Simulation summary

DFT (r2SCAN) predicts that FeRh₁₄Cu (Amm2, #38) has an energy above hull of 45 meV/atom, a cohesive energy of 5.28 eV/atom, a states at Fermi level of 1.26 per eV per atom, an unenhanced Sommerfeld coefficient of 47.5 mJ/(mol K²) and a density of 11.93 g/cm³.